According to DFT-r2SCAN, tetragonal V6Ga2C (space group #139) (+0.75% biaxial strain in the (100) plane) (remark: doubtful: the cells may differ in a second way, such as a distortion that only some of them made, so their differences needn't come from the stated change) has a strain normal to the (100) plane of -1.711 %.